Computed values

## amorphous Sn36In34Hf30 oxide
r²SCAN results
remark: a learned potential made the glass
zero-frequency dielectric constant: 16.795

## Zn3Mo2O9(101) on a rhombohedral Al2O3(01-12) substrate
r2SCAN+rVV10 results
work per unit area to separate the interface into two free surfaces: 1.11 J/m²
minimum interfacial distance: 1.82 angstrom
interfacial dipole energy: 0.0649 eV

## cubic Ca3AsN, n-type conduction
r2SCAN + spin-orbit coupling results
remark: The undoped crystal's own electrons and holes change the coefficient by 10 μV/K or more up to 10¹⁸ per cm³ at 900 K, and the second set's often at heavier doping and lower temperature too. Those values hang on the gap, and on giving electrons and holes the same relaxation time. r2SCAN usually makes a gap too narrow. HSE06 gives these bands a gap of 1.44 eV
absolute Seebeck coefficient S(T = 900 K) at doping level N = 1e+18 cm⁻³: -576 uV/K
absolute Seebeck coefficient S(T = 900 K) at doping level N = 1e+19 cm⁻³: -391 uV/K
absolute Seebeck coefficient S(T = 900 K) at doping level N = 1e+20 cm⁻³: -204 uV/K
absolute Seebeck coefficient S(T = 900 K) at doping level N = 1e+21 cm⁻³: -72 uV/K

## Y2TeS2 (space group Immm)
HSE06+D3 results
volume per atom: 28.8 Å3/atom

## La2O2(O2) (space group C2/m)
r²SCAN results
me*: 1.50 m₀

## ZrWS2Te2 (space group P3m1), external pressure of 6 GPa
rev-vdW-DF2 results
mean density of states in a window of roughly ±0.2 eV centred on EF: 0.562 states/eV per atom

## Co3Ni5Ge8 (space group Pm), antimony dopant on a germanium site (Sb_{Ge}) (site 2 of 8), 1-in-16 replacement
LDA results
mean density of states in a window of roughly ±0.4 eV centred on EF: 0.409 states/eV per atom

## Y4Mg3Ni (space group P4/mmm)
r²SCAN results
lightness (L*): 75
a* coordinate in CIELAB color space: 1
CIE b*: 1
C*ab: 2

## MnFe2Pt2Pd5 (space group P4mm)
LDA results
mean density of states in a window of roughly ±0.2 eV centred on EF: 1.053 states/eV per atom
degree of spin polarisation around EF: -26.88 %
max. atomic spin moment ms: 3.767 μ_B

## Pt5Ge (space group C2/m)
linear response in PBEsol results
electron-phonon coupling parameter λel-ph: 0.32

## K5(CN2)3 (space group Im-3m)
r²SCAN results
heat of formation: -0.47 eV atom⁻¹

## Rb2O(100) on top of AlSb(110)
r2SCAN+rVV10 with HSE06 band edges results
VBO (Rb2O relative to AlSb): 0.143 eV
CBO (Rb2O relative to AlSb): 1.34 eV

## B2CSe (space group I-42d)
SevenNet-0 (machine-learned potential) results
lowest ω_opt(Γ) (< 0 if imaginary): 238.1 1/cm

## AcAmN2 (space group R-3m)
r²SCAN results
density of states at the Fermi level: 0.54 per eV per atom

## Ca2MnGe2 (space group C2/m)
r²SCAN results
shear modulus μ: 43.6 GPa
E: 103 GPa
Poisson's coefficient ν: 0.19
theoretical density: 4.14 g cm⁻³
B: 54.6 GPa
Ranganathan–Ostoja-Starzewski anisotropy index: 0.24

## TaMoPd10 (space group C2/m)
HSE06 results
mean density of states in a window of roughly ±0.4 eV centred on EF: 0.463 states/eV per atom

## Sc8AsSe3S4 (space group R-3m)
r²SCAN results
second-order elastic constant C11: 163 GPa
second-order elastic constant C12: 53.1 GPa
second-order elastic constant C13: 68.5 GPa
second-order elastic constant C33: 156 GPa
second-order elastic constant C44: 76.0 GPa
second-order elastic constant C14: -26.8 GPa

## CuAu-I ordered InGaAs2 (space group P-4m2), (100) surface, ending in GaAs over InAs, from the bulk band edges
HSE06 results
surface ionization energy: 5.28 eV

## Sr3SbBO3 (space group P6_3/mmc), (10-13) face
r2SCAN+rVV10 results
remark: may be polar
surface energy per unit area: 1.02 J/m²

## RbLiUTe3 (space group Cmcm)
r2SCAN+rVV10 results
electric field gradient Vzz at Rb: 0.68 ×10²¹ V/m²
ηQ(Rb): 0.26
magnitude of CQ(Rb): 2.20 MHz
highest pure quadrupole resonance frequency of rubidium: 1.11 MHz
electric field gradient Vzz at Li: -0.034 ×10²¹ V/m²
ηQ(Li): 0.92

## Sr12Fe8O27 (space group P-1)
r2SCAN+U results
shear modulus μ: 75.2 GPa
E: 190 GPa
Poisson's coefficient ν: 0.26
theoretical density: 5.32 g cm⁻³
B: 133 GPa
Ranganathan–Ostoja-Starzewski anisotropy index: 0.06

## iridium pernitride (IrN2) (space group P2_1/c)
r²SCAN results
calculated band gap Eg: 0.50 eV

## LiCl2 (space group P-1)
r2SCAN+rVV10 results
heat of formation: -1.44 eV atom⁻¹

## InZrS2 (space group R3m)
r²SCAN results
NN Zr–S separation: 2.57 angstrom
NN In–S separation: 3.31 angstrom

## La2SiO5 (space group P21/c), As on Si's site
r2SCAN with HSE06 band edges results
ZPL energy for hole capture by the -3 charge state: 4.36 eV
relaxation energy for hole capture in charge state -3: 0.92 eV
avg. phonon energy (h⁺ capture at q = -3): 57 meV
lower bound on the Huang–Rhys factor S for hole capture in charge state -3: 16.3
classical barrier ΔEb for non-radiative hole capture in the -3 charge state: 3.21 eV
emission maximum assuming radiative hole capture by a center of charge -3: 3.44 eV

## BaMgZnO3 (space group Cmcm)
r²SCAN results
electron effective mass along b: 0.31 m₀
effective electron mass in the a direction: 0.37 m₀
electron effective mass along c: 0.38 m₀

## AlSrLaNbOx glass (Al:Sr:La:Nb = 61:17:14:8)
r2SCAN with HSE06's shift results
remark: a learned potential made the glass
calculated Tauc optical gap: 4.98 eV
refractive index n at λ = 633 nm: 1.761

## Tl3Bi(PO4)2 (space group P-3m1)
r2SCAN + spin-orbit coupling results
valence-band spin-splitting energy: 0.00 meV
spin-splitting coefficient αVB: 0.00 eV Å
conduction-band spin splitting: 0.00 meV
conduction band spin splitting parameter αc: 0.00 eV Å

## (Ga0.875Al0.125)2Se3 (space group Cc), random solid solution
r²SCAN results
alloy mixing energy E_mix: 0.6 meV atom⁻¹
symmetric Margules parameter W: 0.015 eV per shared site
theoretical density: 4.82 g cm⁻³
relative volume deviation from Vegard's law: -0.2 %

## LuInCl2Br4 (space group C2)
SevenNet-l3i5+D3(BJ) (machine-learned potential) results
lowest ω_opt(Γ) (< 0 if imaginary): 44.81 1/cm

## WSSe/PtSe2 van der Waals heterostructure
r2SCAN+rVV10 with HSE06 band edges results
remark: this method failed a lab check: barrier for holes
VBO (PtSe2 relative to WSSe): -0.563 eV

## MgTeO4 (space group P2/c)
r²SCAN results
second-order elastic constant C11: 219 GPa
second-order elastic constant C12: 96.5 GPa
second-order elastic constant C13: 95.9 GPa
second-order elastic constant C22: 235 GPa
second-order elastic constant C23: 76.5 GPa
second-order elastic constant C33: 311 GPa